First-principles data

crystal, space group, method, volume [Å³/atom]
CaRa2PoO6, "Fm-3m, no. 225", r²SCAN, 16.4
YbI2 (ytterbium diiodide), "Pnnm, no. 58", SOGGA11-X, 41.6